According to MACE-MPA-0 (machine-learned potential), Ta2Mo2CN3 (P3m1) has a volume of the unit cell of 85.94 Å³ and a number of formula units Z of 1. At the PBEsol level, ScAl2 (P6/mmm) shows a cell volume V (Z = 1) of 53.75 Å³. At the r2SCAN+rVV10 level, Mn3RuGaSb5 (P3m1) shows a volume of the conventional unit cell of 1770 Å³ and a number of formula units Z of 8. At the BEEF-vdW level, CsLu7Se11 (Cmce) shows a volume of the unit cell of 4514 Å³, a number of formula units Z of 8 and a volume per atom of 29.70 Å³. According to SevenNet-0 (machine-learned potential), Sn4SO7 (R3) has a cell volume V (hexagonal axes, 36 atoms) of 450.2 Å³. At the r2SCANh level, Ti4Zr4Pb7RaO24 (Fmm2) shows a conventional cell volume of 2173 Å³, a number of atoms in the cell of 160 and a volume per atom of 13.58 Å³. According to r2SCAN-L, Pb2CaSrTeSe3 (Pm) has a cell volume of 245.6 Å³ and a number of formula units Z of 1. According to MACE-MPA-0 (machine-learned potential), Zr8N2O (C2/m) has a unit cell volume (Z = 2) of 387.5 Å³ and a volume per atom of 17.61 Å³.